DFT results

[GGA-PBE] orthorhombic Rb2PtS2 (rubidium platinum sulfide) (space group Immm, No. 71): volume of the unit cell = 272.5 Å³, number of formula units Z = 2, volume per atom = 27.25 Å³
[HSE06] tetragonal Ca3CuSn2 intermetallic (space group P4/mmm, No. 123): volume of the unit cell (Z = 1) = 159.1 Å³
[r²SCAN] NiSi64 (space group P-43m): volume of the unit cell (Z = 1) = 1291 Å³
[GGA-PBEsol] trigonal SiS2 (space group P3121, No. 152): volume of the unit cell = 188.9 Å³, number of atoms in the cell = 9, volume per atom = 20.99 Å³
[r²SCAN] MgYRhCu (space group F-43m): volume of the unit cell (Z = 4) = 286.7 Å³, volume per atom = 17.92 Å³
[r²SCAN] rhombohedral Gd2NH (space group R-3m, No. 166): volume of the unit cell (hexagonal axes, Z = 3) = 185.6 Å³
[r²SCAN] orthorhombic Mg2IrH3 (magnesium iridium hydride) (space group Fmm2, No. 42): volume of the unit cell = 269.8 Å³, number of formula units Z = 4
[r²SCAN] orthorhombic PtBeSi (platinum beryllium silicide) (space group Pnma, No. 62): volume of the unit cell = 156.5 Å³, number of formula units Z = 4
[rVV10] monoclinic BiOI (space group C2/m, No. 12): volume of the unit cell = 327.7 Å³, number of atoms in the cell = 12, volume per atom = 27.31 Å³
[GGA-PBE] tetragonal Cd5Se4Te (space group I-4m2, No. 119): volume of the unit cell = 620.7 Å³, number of formula units Z = 2
[rVV10] Bi3SbSe2Te4 (space group R3m): volume of the unit cell (hexagonal axes) = 1002 Å³, number of formula units Z = 3
[r2SCAN+U+rVV10] triclinic Cu15O16 (copper oxide) (space group P-1, No. 2): volume of the unit cell = 324.6 Å³, number of atoms in the cell = 31, volume per atom = 10.47 Å³
[r2SCAN+rVV10] rhombohedral K2Ge(OH)6 (space group R-3, No. 148): volume of the unit cell (hexagonal axes) = 424.8 Å³, number of atoms in the cell = 45
[GGA-PBE] cubic La2TmMg intermetallic (space group Fm-3m, No. 225): volume of the unit cell = 517.0 Å³, number of atoms in the cell = 16
[HSE06+D3] PbCrO4 (space group P21/c) (remark: D3 may have made this false): volume of the unit cell (Z = 4) = 344.6 Å³
[r2SCAN+rVV10] trigonal Cu2CoSe3 (copper cobalt selenide) (space group P-3, No. 147): volume of the unit cell = 1150 Å³, number of formula units Z = 11
[r2SCAN+U+rVV10] CrF2 (space group R-3): volume of the unit cell (hexagonal axes) = 382.9 Å³, number of formula units Z = 9
[rVV10] triclinic NiSe6IBr (space group P1, No. 1): volume of the unit cell = 247.9 Å³, number of formula units Z = 1
[HSE06] monoclinic K3Br2ClF6 (space group C2/m, No. 12): volume of the unit cell = 579.6 Å³, number of formula units Z = 2, volume per atom = 24.15 Å³
[MACE-MPA-0 (machine-learned potential)] zinc-blende ScN (space group F-43m): volume of the unit cell = 117.8 Å³, number of atoms in the cell = 8
[PET-MAD-S 1.6 (machine-learned potential)] orthorhombic BeCdPo2 (space group Pmn21, No. 31): volume of the unit cell (Z = 2) = 247.5 Å³, volume per atom = 30.94 Å³
[r²SCAN] tetragonal LaSbO4 (space group I41/a, No. 88): volume of the unit cell = 344.1 Å³, number of atoms in the cell = 24
[r2SCAN+rVV10] rhombohedral P4S10 (space group R3, No. 146): volume of the unit cell (hexagonal axes) = 1251 Å³, number of atoms in the cell = 42
[r²SCAN] monoclinic Rb2SrCaF6 (rubidium strontium calcium fluoride) (space group P21/c, No. 14): volume of the unit cell = 376.2 Å³, number of formula units Z = 2, volume per atom = 18.81 Å³